{"formula": "iridium oxide (IrO2)", "sg": "No. 136", "xc": "vdW-DF3-opt2", "μ_spin(Ir) [μ_B]": 0.00}